Calculated properties

Calculations on C2Nb3Sn2Zr (space group #156) with DFT-r2SCAN yield a Zr 4d projected DOS at the Fermi level (states/eV per Zr atom) of 0.62, a Nb 4d projected DOS at the Fermi level (states/eV per Nb atom) of 0.87, a Sn 5s projected DOS at the Fermi level (states/eV per Sn atom) of 0.043, a Sn 5p projected DOS at the Fermi level (states/eV per Sn atom) of 0.22 and a C 2p projected DOS at the Fermi level (states/eV per C atom) of 0.095.